Computed values

| formula | space group | case | functional | result |
|---|---|---|---|---|
| monoclinic magnesium zinc telluride MgZn₂Te₃ | Cc, monoclinic | - | r2SCAN | modulus of rigidity (G) 20 GPa; elastic modulus 52 GPa |
| SrCaCdAs2 | Cmc21 | - | r²SCAN+rVV10 | formation energy relative to the convex hull 0.0 meV atom⁻¹; E_coh 3.49 eV atom⁻¹; crystallographic density Dx 4.92 g/cm^3 |
| hexagonal cerium silicide Ce₅Si₃ | P6₃/mcm, hexagonal | - | r2SCAN | product of resistivity and electron mean free path along the least favourable axis 69.5 ×10⁻¹⁶ Ω m²; spin polarisation of the current 39 % |
| rhombohedral Ca₄N₂BrF | R-3m, rhombohedral | - | HSE06 | calculated lowest direct bandgap 3.23 eV |
| tetragonal vanadium silicide V₇Si | I4/mmm, tetragonal | - | r2SCAN | a-axis resistivity at 300 K 76 micro-ohm cm; resistivity ρc at T = 300 K 110 micro-ohm cm |
| tetragonal magnesium zinc fluoride MgZn₂F₆ | P4₂/mnm, tetragonal | holes | HSE06 + SOC | peak τ-scaled power factor σS²/τ at 300 K 29 ×10¹⁰ W/(m K² s); peak τ-scaled power factor σS²/τ at 600 K 43 ×10¹⁰ W/(m K² s); peak τ-scaled power factor σS²/τ at 900 K 47 ×10¹⁰ W/(m K² s) |
| tetragonal barium gold antimonide Ba₂AuSb | P4/mmm, tetragonal | - | HSE06 | B0 32 GPa |
| P6/mmm NbB₂(10-11) on a P6₃mc InN(10-10) substrate | - | - | r²SCAN+rVV10 | shortest interatomic distance across the interface 1.46 Å; interface dipole Δ -0.02 eV |